{"formula": "wurtzite MgTe", "case": "point defect Sc_Mg", "xc": "r²SCAN+rVV10 with HSE06 band edges", "zero-phonon line (ZPL) for hole capture at q = 0 [eV]": 2.45, "d_FC (hole capture, initial charge state 0) [eV]": 0.30, "average phonon energy for hole capture in charge state 0 [meV]": 25, "lower-bound estimate of the Huang–Rhys parameter S for hole trapping in charge state 0": 12.2, "classical activation energy for non-radiative capture of a hole by the defect with charge 0 [eV]": 3.87, "vertical emission energy for radiative hole capture by the 0 state [eV]": 2.15}
{"formula": "Hg5SeTe4", "sg": "R3m", "xc": "DFT-PBEsol", "E_form [eV per atom]": -0.1}
{"formula": "tetragonal perovskite TiSnO3", "sg": "P4mm", "case": "(100) surface, ending in half a plane of SnO over TiO2, from the bulk band edges", "xc": "DFT (r2SCAN)", "surface EA [eV]": 3.4}
{"formula": "Zn6Nb7", "sg": "R-3m", "xc": "DFT (r2SCAN)", "orbital-resolved DOS at E_F for Nb 4d (eV⁻¹ per Nb atom)": 0.62, "orbital-resolved DOS at E_F for Zn 3d (eV⁻¹ per Zn atom)": 0.014}